Calculated properties

Task: estimate the r2SCAN result for Lu3CaCO3 [Pmmm, orthorhombic].
Answer: smallest eigenvalue of the plasma frequency tensor 3.41 eV, second-highest principal plasma energy divided by the highest 0.94, solar absorptance of a flat surface 56 %, T_vis (daylight, 200 nm thick film) 5 %, plasmonic quality factor −ε1/ε2 at 555 nm 0.00 and power reflection coefficient at 555 nm 13 %

Q: What does r2SCAN give for Ba5Bi6O18 [P321]?
A: The smallest eigenvalue of the plasma frequency tensor is 3.58 eV, the second-highest principal plasma energy divided by the highest is 0.98, the solar absorptance of a flat surface is 56 %, the T_vis (daylight, 10 nm thick film) is 86 %, the plasmonic quality factor −ε1/ε2 at 633 nm is 0.00 and the power reflection coefficient at 633 nm is 4 %.

Task: estimate the PBEsol result for MgZr2N3 [C2/c] (wavelength: 555, thickness: 200).
Answer: smallest eigenvalue of the plasma frequency tensor 4.39 eV, second-highest principal plasma energy divided by the highest 1, photon-energy span of the optically clear window above the lowest-lying plasmon mode 0.42 eV, power reflection coefficient at 555 nm 17 %, plasmonic quality factor −ε1/ε2 at 555 nm 0.00 and CIE 1976 lightness (L*) 50